Formula; Symmetry; Case; Theory; Remark; Result; measured
TiNb2Mo4; Cm; neutral titanium vacancy, 28-atom cell, from the pure elements; DFT (PBEsol); -; energy of formation 3.07 eV; -
Cs2Au5; P6_3/mmc; -; r2SCAN meta-GGA; -; ΔHf -0.23 eV atom⁻¹; -
α-CsCl; Pm-3m; at 3 GPa; HSE06 hybrid DFT; -; theoretical minimum direct band gap 6.409 eV; CsCl (CsCl type, Pm-3m) at ambient pressure: band gap 8.3 eV (mostly low-temperature values)
Y3Lu2AlO9; P31m; -; MACE-MPA-0 (machine-learned potential); -; maximum zone-centre phonon frequency ω_max of the modelled cell 682.6 cm⁻¹; -
IrCuAl; F-43m; -; DFT-LDA; without LO-TO splitting; top zone-centre optical mode 287 cm⁻¹; -
cubic RbBH4; F-43m; -; DFT (PBE); -; ΔHf -0.40 eV atom⁻¹; RbBH4 (face-centred cubic, Fm-3m): formation enthalpy -59 kcal/mol (298 K)
MgIn2Se4; P21/m; -; r2SCAN, of the electrons alone, at long wavelengths; -; "refractive index 2.484; n_max − n_min 0.189"; -
Fe9Co16Si7; Fm-3m; -; r2SCAN meta-GGA; -; "highest magnetic moment on any atom 3.21 Bohr magnetons; magnetization 1.70 T; unsigned degree of spin polarisation at EF 53 %; energy gain of the FM state over the most stable alternative spin configuration 45 meV per magnetic atom"; -
LaGeI; P4/nmm; -; r2SCAN+rVV10; -; "crystallographic density Dx 6.08 g/cm³; E_coh per atom 4.45 eV atom⁻¹; DOS at EF 0.229 per eV per atom"; -
AcRu2As2; I4/mmm; -; r2SCAN+rVV10; -; theoretical energy band gap 0.00 eV; -
TaVS5; Pmm2; sheet, 2 layers; r2SCAN+D3(BJ); -; cleavage energy 0.26 J m-2; -
Ruddlesden-Popper Ba2ZrS4; -; -0.5% biaxial strain in the (001) plane; DFT (PBEsol); -; volume 27.0 Å3/atom; -
SrNi12B6; R-3m; -; r2SCAN meta-GGA; -; net magnetic moment μ 0.00 μB per atom; -
ordered Cd0.5Zn0.5O; R3m; -; DFT-LDA; -; volume 13.2 Å3/atom; -
Y7As3; P6_3mc; -; r2SCAN meta-GGA; -; net magnetic moment μ 0.12 μB per atom; -
TiSiC2; R3m; +0.75% biaxial strain in the (0001) plane; DFT (PBEsol); -; ε⊥ (normal to the (0001) plane) -0.408 %; -